Simulation summary

r2SCAN meta-GGA run on Sr2PdP3 in #14 finished: distance between nearest phosphorus atoms = 2.18 Å, first-neighbor distance r(Pd–P) = 2.34 Å, first-neighbor distance r(Sr–P) = 3.12 Å
r2SCAN + spin-orbit coupling run on Cs2PbCdF6 in #225 finished: spin-splitting energy ΔE (VB) = 0.00 meV, valence-band spin-splitting strength α_v = 0.00 eV Å, conduction-band spin splitting Δ_c = 0.00 meV, coefficient α of the linear-in-k spin splitting in the conduction band = 0.00 eV Å